First-principles data

r2SCAN shifted to the HSE06 gap predicts that K2N3Re in Cmcm has a refractive index at 589 nm (along a) of 2.27, a refractive index at 589 nm (along b) of 2.41 and a refractive index at 589 nm (along c) of 2.90.

r2SCAN shifted to the HSE06 gap gives ZnAs2O4 in P42/mbc a refractive index at 589 nm (across c) of 1.96 and a refractive index at 589 nm (along c) of 2.07. As measured, ZnAs2O4 (leiteite, P21/c) has a refractive index of 1.88 (single crystal, at 589 nm, middle principal value) and a refractive index of 1.98 (single crystal, at 589 nm, greatest principal value).